Calculated properties

| crystal | space group | theory | result |
|---|---|---|---|
| cesium silver iron fluoride (Cs₂AgFeF₆) | Fm3̄m, no. 225 | DFT-PBE | total magnetic moment 0.00 μB/formula unit |
| gamma′-Fe4N | Pm-3m | DFT-r2SCAN | magnetic moment 10.9 μB/formula unit |
| chromium nitride (CrN) | I4/mmm, no. 139 | TPSS | total spin moment 0.00 μB/formula unit |
| NaSbTe₂ | P3̄m1, no. 164 | r²SCAN+rVV10 | net magnetic moment 0.00 μB/formula unit |
| Ta₄BP | I422, no. 97 | DFT-r2SCAN | total magnetic moment 0.00 μB per formula unit |
| Zn3Al2Te6 | R3 | r²SCAN+rVV10 | total magnetic moment per formula unit 0.00 μB |
| Cs5KFe2O5 | Cm | DFT-r2SCAN | net moment 0.00 μB/formula unit |
| In₃₂CP₃₁ | P4̄3m, no. 215 | r²SCAN+rVV10 | net magnetisation per formula unit 0.00 μ_B |